DFT results

Si3GeO8 in P3
functional: PBE
volume of the unit cell (12 atoms): 200.5 Å³

yttrium nickel carbide YNiC in P4_2/mmc
functional: r2SCAN
volume of the conventional unit cell (6 atoms): 90.60 Å³

Al2Pd3Zn intermetallic in P4/mmm
functional: r2SCAN+SOC
unit cell volume (Z = 1): 84.66 Å³

BGa2AlN4 in P-42m
functional: PET-OMat-S (machine-learned potential)
conventional cell volume: 78.62 Å³
number of atoms in the cell: 8
volume per atom: 9.827 Å³

TiC in P63mc
functional: r2SCAN
cell volume V: 133.7 Å³
number of atoms in the cell: 12

CaTi4CN4 in R-3m
functional: r2SCAN
unit-cell volume (hexagonal axes): 310.8 Å³
number of formula units Z: 3

Na3TaSe3S in Cm
functional: N12
cell volume V (Z = 2): 493.2 Å³

Pb2H7NS in Cc
functional: r2SCAN+rVV10
unit cell volume (44 atoms): 639.7 Å³

Y3Mg4Ag intermetallic in P4/mmm
functional: r2SCAN
unit cell volume (8 atoms): 201.8 Å³
volume per atom: 25.23 Å³

CdO in Fm-3m
functional: AM05
unit cell volume (Z = 4): 104.8 Å³

In2Al2AsBi3 in P3m1
functional: LAK
unit-cell volume (8 atoms): 279.8 Å³

strontium vanadium oxide SrV3O8 in C2/m
functional: r2SCAN
unit cell volume (24 atoms): 338.9 Å³